r2SCAN meta-GGA run on rhombohedral Zn12Ag5Y2 [R-3m] finished: Y 4d projected DOS at the Fermi level (states/eV per Y atom) = 1.12, Ag 4d projected DOS at the Fermi level (states/eV per Ag atom) = 0.043, Zn 3d projected DOS at the Fermi level (states/eV per Zn atom) = 0.008
r2SCAN meta-GGA run on monoclinic Re3Pr2B6 [C2/c] finished: Pr 5d projected DOS at the Fermi level (states/eV per Pr atom) = 0.35, Re 5d projected DOS at the Fermi level (states/eV per Re atom) = 0.90, B 2p projected DOS at the Fermi level (states/eV per B atom) = 0.13
r2SCAN meta-GGA run on orthorhombic Pt5RhTi2 [Pbam] finished: Ti 3d projected DOS at the Fermi level (states/eV per Ti atom) = 0.17, Rh 4d projected DOS at the Fermi level (states/eV per Rh atom) = 0.80, Pt 5d projected DOS at the Fermi level (states/eV per Pt atom) = 0.47
r2SCAN meta-GGA run on orthorhombic NiHf2B2 [Cmmm] finished: Hf 5d projected DOS at the Fermi level (states/eV per Hf atom) = 0.53, Ni 3d projected DOS at the Fermi level (states/eV per Ni atom) = 0.63, B 2p projected DOS at the Fermi level (states/eV per B atom) = 0.10
r2SCAN meta-GGA run on tetragonal Ru10FeNb5B4 [P4/m] finished: Nb 4d projected DOS at the Fermi level (states/eV per Nb atom) = 0.47, Fe 3d projected DOS at the Fermi level (states/eV per Fe atom) = 0.26, Ru 4d projected DOS at the Fermi level (states/eV per Ru atom) = 0.29, B 2p projected DOS at the Fermi level (states/eV per B atom) = 0.064
r2SCAN+rVV10 run on Cs3YTh2S6 [C2/m] finished: Y 4d projected DOS at the Fermi level (states/eV per Y atom) = 1.08, Th 6d projected DOS at the Fermi level (states/eV per Th atom) = 1.32, Th 5f projected DOS at the Fermi level (states/eV per Th atom) = 0.41, S 3p projected DOS at the Fermi level (states/eV per S atom) = 0.090
r2SCAN meta-GGA run on hexagonal Al3Pd2Ca [P6/mmm] finished: Ca 3d projected DOS at the Fermi level (states/eV per Ca atom) = 0.36, Pd 4d projected DOS at the Fermi level (states/eV per Pd atom) = 0.14, Al 3p projected DOS at the Fermi level (states/eV per Al atom) = 0.34
r2SCAN meta-GGA run on tetragonal Mn4Ti5Mg [P4/mmm] finished: Ti 3d projected DOS at the Fermi level (states/eV per Ti atom) = 0.47, Mn 3d projected DOS at the Fermi level (states/eV per Mn atom) = 0.55
r2SCAN meta-GGA run on tetragonal Sn2CuPdBa [I-4m2] finished: Ba 5d projected DOS at the Fermi level (states/eV per Ba atom) = 0.63, Pd 4d projected DOS at the Fermi level (states/eV per Pd atom) = 0.29, Cu 3d projected DOS at the Fermi level (states/eV per Cu atom) = 0.13, Sn 5s projected DOS at the Fermi level (states/eV per Sn atom) = 0.053, Sn 5p projected DOS at the Fermi level (states/eV per Sn atom) = 0.62
r2SCAN meta-GGA run on PdSbO4 [Cmmm] finished: Pd 4d projected DOS at the Fermi level (states/eV per Pd atom) = 0.53, Sb 5s projected DOS at the Fermi level (states/eV per Sb atom) = 0.033, Sb 5p projected DOS at the Fermi level (states/eV per Sb atom) = 0.024, O 2p projected DOS at the Fermi level (states/eV per O atom) = 0.11
r2SCAN meta-GGA run on rhombohedral ordered Rh2As0.8P0.2 [R-3m] finished: Rh 4d projected DOS at the Fermi level (states/eV per Rh atom) = 0.39, As 4s projected DOS at the Fermi level (states/eV per As atom) = 0.035, As 4p projected DOS at the Fermi level (states/eV per As atom) = 0.14, P 3p projected DOS at the Fermi level (states/eV per P atom) = 0.14
r2SCAN meta-GGA run on Sc3InO [Imma] finished: Sc 3d projected DOS at the Fermi level (states/eV per Sc atom) = 0.67, In 5s projected DOS at the Fermi level (states/eV per In atom) = 0.015, In 5p projected DOS at the Fermi level (states/eV per In atom) = 0.17, O 2p projected DOS at the Fermi level (states/eV per O atom) = 0.022
r2SCAN meta-GGA run on Sr3Ag4Ge4 [Immm] finished: Sr 4d projected DOS at the Fermi level (states/eV per Sr atom) = 0.34, Ag 4d projected DOS at the Fermi level (states/eV per Ag atom) = 0.091, Ge 4s projected DOS at the Fermi level (states/eV per Ge atom) = 0.027, Ge 4p projected DOS at the Fermi level (states/eV per Ge atom) = 0.61
r2SCAN+rVV10 run on monoclinic La6Se5S [C2/m] finished: La 5d projected DOS at the Fermi level (states/eV per La atom) = 0.82, La 4f projected DOS at the Fermi level (states/eV per La atom) = 0.21, Se 4p projected DOS at the Fermi level (states/eV per Se atom) = 0.066, S 3p projected DOS at the Fermi level (states/eV per S atom) = 0.056
r2SCAN meta-GGA run on tetragonal ZnCu2Pd [P4/mmm] finished: Pd 4d projected DOS at the Fermi level (states/eV per Pd atom) = 0.12, Cu 3d projected DOS at the Fermi level (states/eV per Cu atom) = 0.048, Zn 3d projected DOS at the Fermi level (states/eV per Zn atom) = 0.007
r2SCAN meta-GGA run on tetragonal Sc2La2Ge2O [I4/mmm] finished: La 5d projected DOS at the Fermi level (states/eV per La atom) = 0.42, La 4f projected DOS at the Fermi level (states/eV per La atom) = 0.073, Sc 3d projected DOS at the Fermi level (states/eV per Sc atom) = 0.67, Ge 4s projected DOS at the Fermi level (states/eV per Ge atom) = 0.006, Ge 4p projected DOS at the Fermi level (states/eV per Ge atom) = 0.13, O 2p projected DOS at the Fermi level (states/eV per O atom) = 0.028
r2SCAN meta-GGA run on tetragonal Zn7PtLa2 [P-4m2] finished: La 5d projected DOS at the Fermi level (states/eV per La atom) = 1.45, La 4f projected DOS at the Fermi level (states/eV per La atom) = 0.11, Pt 5d projected DOS at the Fermi level (states/eV per Pt atom) = 0.24, Zn 3d projected DOS at the Fermi level (states/eV per Zn atom) = 0.011
r2SCAN meta-GGA run on tetragonal Cu2MgNd2 [P4/mbm] finished: Nd 5d projected DOS at the Fermi level (states/eV per Nd atom) = 1.51, Cu 3d projected DOS at the Fermi level (states/eV per Cu atom) = 0.081
r2SCAN meta-GGA run on monoclinic MnCuTlTeSe2 [P2_1/m] finished: Se 4p projected DOS at the Fermi level (states/eV per Se atom) = 0.44
r2SCAN meta-GGA run on La2Pt4BiSb3 [P-4m2] finished: La 5d projected DOS at the Fermi level (states/eV per La atom) = 0.45, La 4f projected DOS at the Fermi level (states/eV per La atom) = 0.091, Pt 5d projected DOS at the Fermi level (states/eV per Pt atom) = 0.23, Bi 6s projected DOS at the Fermi level (states/eV per Bi atom) = 0.031, Bi 6p projected DOS at the Fermi level (states/eV per Bi atom) = 0.25, Sb 5s projected DOS at the Fermi level (states/eV per Sb atom) = 0.032
r2SCAN meta-GGA run on tetragonal AlZn3Ag4 [I4/mmm] finished: Ag 4d projected DOS at the Fermi level (states/eV per Ag atom) = 0.039, Zn 3d projected DOS at the Fermi level (states/eV per Zn atom) = 0.005, Al 3p projected DOS at the Fermi level (states/eV per Al atom) = 0.44
r2SCAN meta-GGA run on orthorhombic Pt4Sc3Ge4 [Immm] finished: Sc 3d projected DOS at the Fermi level (states/eV per Sc atom) = 0.61, Pt 5d projected DOS at the Fermi level (states/eV per Pt atom) = 0.19, Ge 4s projected DOS at the Fermi level (states/eV per Ge atom) = 0.012, Ge 4p projected DOS at the Fermi level (states/eV per Ge atom) = 0.22
r2SCAN meta-GGA run on Cr3Co5 [Cmmm] finished: Cr 3d projected DOS at the Fermi level (states/eV per Cr atom) = 0.44, Co 3d projected DOS at the Fermi level (states/eV per Co atom) = 0.60
r2SCAN meta-GGA run on tetragonal Al2Zn2Sm [I4/mmm] finished: Sm 5d projected DOS at the Fermi level (states/eV per Sm atom) = 0.63, Zn 3d projected DOS at the Fermi level (states/eV per Zn atom) = 0.011, Al 3p projected DOS at the Fermi level (states/eV per Al atom) = 0.19